Simulation summary

GGA-PBEsol run on Ni2C [P-62m] finished: volume of the unit cell (9 atoms) = 75.64 Å³
r2SCAN meta-GGA run on Ga2AsSb [Cm] finished: volume of the unit cell = 412.7 Å³, number of formula units Z = 4, volume per atom = 25.79 Å³
PET-OMat-S (machine-learned potential) run on Mn2IrCo3Ga2 [P-4m2] finished: volume of the unit cell = 98.05 Å³, number of formula units Z = 1, volume per atom = 12.26 Å³
r2SCAN meta-GGA run on La2RuIr3P4 [P-4m2] finished: volume of the unit cell (10 atoms) = 169.9 Å³
HSE06 hybrid DFT run on KCaVO4 [Cc] finished: volume of the unit cell = 568.4 Å³, number of atoms in the cell = 28
GGA-PBE run on ordered Mg0.5Cd0.5WO4 [P2] finished: volume of the unit cell (12 atoms) = 145.7 Å³
GGA-PBEsol run on K2YO6Cl [Fm-3m] finished: volume of the unit cell (40 atoms) = 476.5 Å³
r2SCAN+SOC run on LaPdCuGa [R3m] finished: volume of the unit cell (hexagonal axes) = 243.0 Å³, number of atoms in the cell = 12
GGA-PBEsol run on rock-salt TaC [Fm-3m] finished: volume of the unit cell = 87.48 Å³, number of formula units Z = 4, volume per atom = 10.94 Å³
r2SCAN meta-GGA run on TiMo4Ga2 [P2/c] finished: volume of the unit cell (28 atoms) = 431.2 Å³
BEEF-vdW run on MgCd2HgSSe3 [Pm] finished: volume of the unit cell = 231.8 Å³, number of formula units Z = 1, volume per atom = 28.97 Å³
MACE-MPA-0 (machine-learned potential) run on TiO2 [P4_2/nmc] finished: volume of the unit cell (Z = 2) = 62.83 Å³
rev-vdW-DF2 run on ZrSe5 [Cmcm] finished: volume of the unit cell = 629.0 Å³, number of formula units Z = 4
r2SCAN meta-GGA run on NaMgNiIO6 [P312] finished: volume of the unit cell (10 atoms) = 123.1 Å³
r2SCAN+rVV10 run on Rb2BaGeBr6 [P2_1/c] finished: volume of the unit cell (20 atoms) = 730.6 Å³, volume per atom = 36.53 Å³
r2SCAN meta-GGA run on Cr3CoNiGeC [F-43m] finished: volume of the unit cell = 1267 Å³, number of formula units Z = 16